Ti₃W₅ (Pm, No. 6) by MACE-MPA-0 (machine-learned potential) → formation energy from the elements 0.08 eV per atom
F₈MgSrZn₂ (Cmmm, No. 65) by r2SCAN + spin-orbit coupling → energy separation of the spin-split valence bands 0.00 meV, valence-band spin-splitting coefficient α 0.00 eV Å, spin splitting of the conduction band 0.00 meV, conduction-band spin-splitting constant α 0.00 eV Å